Computed values

crystal; space group; system; theory; result
C5FeO5; C2/c; +1.2% biaxial strain in the (100) plane; r2SCAN+D3(BJ); "E_strained − E_unstrained 0.276 meV per atom; mean in-plane stress σ_∥ (positive = tensile) 0.229 GPa"
Sc4Ni6SiGe; P-3m1, no. 164; +1.6% strain along [11-20], no Poisson relaxation; MACE-MPA-0 (machine-learned potential); "E_strained − E_unstrained 2.366 meV per atom; uniaxial stress σ (positive in tension) 3.287 GPa"